{"compound": "Y₂Ag₂Te₃Se", "space_group": "No. 8", "method": "r2SCAN with spin–orbit coupling", "remark": "The undoped crystal's own electrons and holes change the coefficient by 10 μV/K or more up to 10¹⁸ per cm³ at 900 K, and the second set's often at heavier doping and lower temperature too. Those values hang on the gap, and on giving electrons and holes the same relaxation time. r2SCAN usually makes a gap too narrow. HSE06 gives these bands a gap of 1.23 eV", "σ/τ at zero doping and T = 600 K [×10¹⁸ per Ω m s]": 0.00062, "σ/τ at zero doping and T = 900 K [×10¹⁸ per Ω m s]": 0.021}
{"compound": "Li₃NpAs₂", "space_group": "No. 164", "method": "r2SCAN meta-GGA", "density of states at the Fermi level with spin-orbit coupling [per eV per atom]": 0.08}
{"compound": "thallium bismuth ditelluride", "space_group": "No. 166", "system": "Te_Tl, defect formation energy minimized over growth conditions", "method": "r2SCAN+rVV10 with HSE06 band edges", "remark": "further charges may be stable", "formation energy in the +3 charge state with the Fermi level at the valence band maximum [eV]": 1.02, "formation energy in the +2 charge state with the Fermi level at the valence band maximum [eV]": 0.90, "formation energy in the +1 charge state with the Fermi level at the valence band maximum [eV]": 0.78, "formation energy in the 0 charge state with the Fermi level at the valence band maximum [eV]": 1.45}
{"compound": "CsCoScSe3", "space_group": "Cmcm", "system": "at 300 K", "method": "r2SCAN+rVV10", "lattice contribution to the thermal conductivity [W/mK]": 2.2, "monoisotopic lattice thermal conductivity [W/mK]": 2.2, "κ_ph with boundary scattering for 100 nm grains [W/mK]": 1.7, "lattice thermal diffusivity [mm²/s]": 1.5, "volumetric heat capacity at constant volume [MJ/(m³ K)]": 1.47, "mode-heat-capacity-weighted average anharmonic linewidth as a percentage of frequency": 1.7}
{"compound": "α-beryllium diiodide", "space_group": "No. 72", "method": "r2SCAN+D3(BJ)", "wavenumber of the lowest-lying optical phonon at the Brillouin zone centre (negative if imaginary) [cm^-1]": 42.35, "mean κ_lat (T = 300 K) [W/mK]": 1.679, "directionally averaged lattice thermal conductivity at 300 K without isotope scattering [W/mK]": 1.679}
{"compound": "La₆NiRu₂Cl₃", "space_group": "No. 12", "method": "r2SCAN+rVV10", "position of the reflectivity dip [nm]": 490, "R at the reflectance dip [%]": 36}
{"compound": "TiAuIn", "space_group": "No. 216", "system": "ε_biax = +2% in the (001) plane", "method": "DFT (PBEsol)", "total energy per atom referenced to zero strain [meV per atom]": 7.244, "half-trace of the in-plane stress tensor (compression negative) [GPa]": 2.920}
{"compound": "PbFeGe₃O₇(OH)₂·H₂O", "space_group": "No. 11", "method": "r2SCAN+U", "net magnetization [μB/atom]": 0.00}